DFT-HSE06 run on monoclinic ordered In0.5Ga0.5Bi (space group No. 12) finished: theoretical E_g^SOC = 0.00 eV